Co2Sc2Se5 [C2/m] by r2SCAN+rVV10 → largest atomic moment 2.23 μB, magnetisation 0.00 T, lead of parallel spins over the best other order -142 meV per magnetic atom
Sr3In8Ga3 [Immm] by DFT-r2SCAN → volume 26.6 Å³ per atom
KB3H8 [Cmcm] by DFT-r2SCAN → mean Bader basin volume (K) 21.4 Å³, mean Bader basin volume (B) 4.6 Å³, mean Bader basin volume (H) 10.1 Å³
Au5Ga [P2_1/m] by DFT-r2SCAN (remark: elastically unstable) → elastic constant (C11) 170 GPa, elastic constant (C12) 138 GPa, elastic constant (C13) 113 GPa, elastic constant (C22) 132 GPa, elastic constant (C23) 108 GPa, elastic constant (C33) 133 GPa
MgGa2GeN4 [Pmn2_1], temperature: 300 by DFT-r2SCAN → lattice thermal conductivity in its best direction at 300 K by the Boltzmann equation in r2SCAN 98.43 W/(m K), mean lattice thermal conductivity with one isotope of each element at 300 K by the Boltzmann equation in r2SCAN 100.02 W/(m K), share of the heat-carrying phonons' scattering that is by four-phonon collisions at 300 K by the Boltzmann equation in r2SCAN 2.6 %, free path beyond which half of the heat is carried at 300 K by the Boltzmann equation in r2SCAN 462.2 nm, lattice thermal conductivity along a at 300 K by the Boltzmann equation in r2SCAN 92.33 W/(m K), lattice thermal conductivity along b at 300 K by the Boltzmann equation in r2SCAN 88.08 W/(m K)
Be4CdSe2Te3 [R3m] by SG4 (remark: doubtful: it includes the strain energy of another functional's geometry) → formation energy -0.40 eV per atom
amorphous Al2O3–SiO2–CaO–B2O3 (27.3 mol% Al2O3, 34.7 mol% SiO2, 32 mol% CaO, 6 mol% B2O3) by r2SCAN with HSE06's shift (remark: a learned potential made the glass) → calculated Tauc gap 6.268 eV, refractive index at 633 nm 1.606
Ga(SO4)F [C2/c], temperature: 300 K by DFT-r2SCAN → frequency below which heat is carried (50%) 69 cm-1, frequency below which heat is carried (90%) 214 cm-1
HoZn2 [Imma] by DFT-r2SCAN → field gradient Vzz (Zn) 5.07 ×10²¹ V/m², field gradient's asymmetry (Zn) 0.02, quadrupole coupling size (Zn) 15.0 MHz, highest NQR line (Zn) 4.49 MHz
ZnGa6Sn [P4/mmm] by DFT-r2SCAN → mean Bader basin volume (Zn) 15.6 Å³, mean Bader basin volume (Ga) 18.5 Å³, mean Bader basin volume (Sn) 23.5 Å³
FeGaAl [I4mm] by DFT-r2SCAN (remark: With all its spins parallel, the crystal lies 140 meV per spin above this order in r2SCAN, which is far less than in the model. So its spins don't follow the model, and none of these values can be relied on) → Curie Weiss temperature -1850 K
SrLaAlTcO6 [Pmma] by DFT-r2SCAN → volume 11.7 Å³ per atom
TlCl2Br [Cm] by PET-OMat-S+D3(BJ) (machine-learned potential) → volume 30.1 Å³ per atom
NaLi2HgF8 [P2/m] by DFT-r2SCAN → quadrupole coupling size (Li) 0.074 MHz, highest NQR line (Li) 0.037 MHz
Zn4S2SeTe [Pm], +0.8% uniaxial strain along [100] by Stillinger-Weber (force field) → energy relative to the unstrained cell 0.487 meV/atom, uniaxial stress, positive in tension 0.869 GPa
Li4NbO4 [I4/m] by DFT-r2SCAN → states at the Fermi level per eV per atom of its element (Nb 4d) 0.16, states at the Fermi level per eV per atom of its element (O 2p) 0.010
Ba2TiPbO6 [Fm-3m] by MACE-MPA-0 (machine-learned potential) → volume 14.6 Å³ per atom
Ba2Ni4InSn [P-3m1] by DFT-r2SCAN → absorption of a small sphere in water (400 to 700 nm) 27 μm²/μm³, absorption of a small sphere in water (700 to 1350 nm) 8.1 μm²/μm³
ScI3 [R-3], substitutional Al on the Sc site (AlSc) by r2SCAN+rVV10 with HSE06 band edges → transition level above valence band (+1/0) 0.16 eV, transition level below conduction band (+1/0) 2.88 eV, transition level above valence band (0/-1) 2.67 eV, transition level below conduction band (0/-1) 0.37 eV
HfAu [Pmma] by DFT-PBEsol → formation energy -0.48 eV per atom
BaRh2Ge4S6(001) surface [Pbca], top layer GeS, then Ge by DFT-r2SCAN → calculated gap at face 0.58 eV
Cs3KMn2Br9 [P-3m1] by r2SCAN+U+rVV10 → resistivity times mean free path along worst axis 573 ×10⁻¹⁶ Ω m², spin polarisation of current 100 %
ordered Sn0.375Ge0.375Si0.25 [Pm], substitutional Sb on the Sn site (SbSn) (next to 3 Ge and 1 Sn), on 1 of 12 sublattice sites by DFT-r2SCAN → lattice constant a 7.329 Å, lattice constant b 4.226 Å, lattice constant c 7.299 Å, mean distance from the doped site to its 4 nearest neighbours 2.731 Å, change in volume per atom 0.760 %
antiperovskite Mn3InN [Pm-3m] by MS2 → magnetic moment 1.86 μB per atom; vs lab value: saturation moment per atom 0.618 μB (perovskite, ferromagnetic, per Mn atom)